{"formula": "Br1 Ge1 Si1", "sg": "P-3m1", "case": "temperature: 300, bands: hse06, carriers: electrons, doping: 19", "xc": "strained cells' levels (r2SCAN, without spin-orbit coupling)", "electrons' deformation potential [eV]": 4.6}